First-principles data

crystal & symmetry & case & functional & σ (uniaxial, tension positive) [GPa] \\
\hline
Ti3AlN & Pm-3m & +1.2% uniaxial strain along [001] & BLYP & -0.323 \\